First-principles data

[DFT-r2SCAN] boron(III) fluoride (BF3) (space group P2_1/c): conventional cell volume (32 atoms) = 438.1 Å³, volume per atom = 13.69 Å³
[PET-OMat-S (machine-learned potential)] Ni5Sn (space group Cmmm): unit-cell volume = 146.1 Å³, number of formula units Z = 2
[DFT-PBE] orthorhombic germanium(II) selenide: unit cell volume = 196.9 Å³, number of formula units Z = 4
[LAK] dimorphite (As4S3) (space group Pnma): cell volume V (Z = 4) = 827.7 Å³
[MACE-MPA-0 (machine-learned potential)] Pb5STe4 (space group R-3m): cell volume (hexagonal axes, 30 atoms) = 1012 Å³
[DFT-r2SCAN] YGaO2S (space group P4mm): unit cell volume (Z = 1) = 77.08 Å³, volume per atom = 15.42 Å³
[DFT-PBEsol] MgZn3W4Se16 (space group C2): unit cell volume (48 atoms) = 1128 Å³
[DFT-r2SCAN] AgAu (space group I4_1/amd): cell volume = 139.2 Å³, number of atoms in the cell = 8
[DFT-HSE06] Ga2Al2BSb5 (space group R3m): conventional cell volume (hexagonal axes, 30 atoms) = 806.6 Å³
[DFT-PBEsol] BaSrScSbO6 (space group R3): conventional cell volume (hexagonal axes, 30 atoms) = 402.1 Å³
[DFT-PBEsol] LaCuO2 (space group Pmma): conventional cell volume (8 atoms) = 125.7 Å³
[SevenNet-l3i5 (machine-learned potential)] CsCl-type ScCu: unit-cell volume (Z = 1) = 34.51 Å³
[DFT-PBE] beta-titanium: volume of the conventional unit cell = 34.32 Å³, number of atoms in the cell = 2
[SCAN] Pt7Ge (space group Fm-3m): cell volume = 472.8 Å³, number of atoms in the cell = 32
[vdW-DF-cx] WRu3 (space group P6_3/mmc): unit cell volume (8 atoms) = 111.6 Å³, volume per atom = 13.95 Å³
[PET-OMat-S (machine-learned potential)] TaWCo4 (space group P63mc): conventional cell volume = 147.9 Å³, number of formula units Z = 2, volume per atom = 12.32 Å³
[DFT-r2SCAN] Ca3IrO6 (space group P21/c): cell volume = 255.4 Å³, number of formula units Z = 2
[DFT-r2SCAN] rock salt lanthanum monoarsenide (space group Fm-3m): volume of the conventional unit cell (8 atoms) = 238.5 Å³
[DFT-r2SCAN] Ca2TiSnO6 (space group P4/mmm): cell volume = 122.6 Å³, number of atoms in the cell = 10
[DFT (LDA)] palladium (Pd): cell volume V = 56.75 Å³, number of atoms in the cell = 4
[DFT-PBEsol] ScHf5 (space group P-62m): volume of the conventional unit cell = 130.3 Å³, number of formula units Z = 1, volume per atom = 21.72 Å³
[optB88-vdW] B2 TiZn (space group Pm-3m): unit cell volume (2 atoms) = 31.14 Å³
[LAK] LaIrSiP (space group P4/nmm): conventional cell volume = 164.5 Å³, number of atoms in the cell = 8, volume per atom = 20.56 Å³
[B3LYP] LiAl(CN2)2 (space group I-42d): cell volume = 415.7 Å³, number of atoms in the cell = 32
[vdW-DF-cx] silicon sesquitelluride (Si2Te3) (space group P6_3/mmc): unit cell volume = 259.3 Å³, number of formula units Z = 2, volume per atom = 25.93 Å³
[vdW-DF-cx] BaAlGaPo4 (space group I222): volume of the unit cell (14 atoms) = 507.3 Å³, volume per atom = 36.24 Å³
[DFT-r2SCAN] Cs4MoO5 (space group I4): cell volume (20 atoms) = 466.2 Å³, volume per atom = 23.31 Å³
[DFT-r2SCAN] Ba2ZnS3 (space group Pnma): volume of the unit cell = 644.4 Å³, number of formula units Z = 4
[r²SCAN+rVV10] BiIr2O7 (space group Aea2): volume of the unit cell (Z = 16) = 2045 Å³
[r²SCAN+U] K3NpF8 (space group I4/mmm): unit-cell volume (24 atoms) = 407.0 Å³
[DFT-r2SCAN] Sr2MnFe3As4 (space group P4_2/mcm): volume of the unit cell (20 atoms) = 408.8 Å³
[DFT-HSE06] Sr2Pd3ZnGe4 (space group P-4m2): conventional cell volume = 199.3 Å³, number of formula units Z = 1, volume per atom = 19.93 Å³